Simulation summary

| formula | space group | system | theory | result | measured |
|---|---|---|---|---|---|
| PbBi2Po2S2 | R-3m | - | derived from perturbation theory for the dielectric response (r2SCAN) | largest principal refractive index 4.71; mean Born charge of Pb 5.06 e | - |
| CdTe: CdTe with 1 As and 3 Se added, and 3 Te removed, in charge state +1, structure 92964d | - | - | PBEsol | energy from the start 0.06 eV | - |
| Tl4ZrS4 | P-1 | - | r2SCAN+rVV10 | lowest optical vibration at Γ 21 cm⁻¹; highest vibration at Γ, with the longitudinal shift 322 cm⁻¹; polar coupling factor 1/ε∞ − 1/ε0 0.0723 | - |
| In2AlAsSb2 | Imm2 | at 4.5 GPa | HSE06@PBE | theoretical band gap 1.0 eV | - |
| Mn3Li4O7 | P1, #1 | - | r2SCAN meta-GGA | volume 9 Å³ per atom | - |
| ZnCd2WN4 | Pc | - | WC | hole mass (harmonic mean over directions) 1.287 m_e | - |
| Au3Mg | Pm-3m, #221 | - | r2SCAN meta-GGA | bulk modulus 126 GPa | - |
| VZrC2 | P4/mmm, #123 | - | MS2 | density of states within about 0.2 eV of the Fermi level 0.453 states/eV per atom; mean Fermi velocity 4.242 10⁵ m/s | - |
| rutile SnO2 | P42/mnm | -3% biaxial strain in the (001) plane | DFT (PBEsol) | lattice constant a 4.630 Å; lattice constant c 3.294 Å; density 7.088 g/cm³; mean distance to the nearest neighbour 2.011 Å; shortest distance from Sn to its first shell of neighbours 2.011 Å; longest distance from Sn to its first shell of neighbours 2.075 Å | unstrained SnO2 (P42/mnm): a = 4.74 Å; unstrained SnO2 (cassiterite, P42/mnm): density = 7 g/cm³ (synthetic) |
| hexagonal lithium peroxide | - | ε_biax = +3% in the (11-20) plane | AM05 | energy relative to the unstrained cell 6.443 meV/atom; mean in-plane stress, positive in tension 4.050 GPa | - |
| Nb2CP MAX phase | - | - | DFT (PBEsol) | volume 13 Å³ per atom | - |
| hexagonal LiBH4 | P63mc | - | r2SCAN, of the electrons alone, at long wavelengths | refractive index 1.536; birefringence 0.033 | - |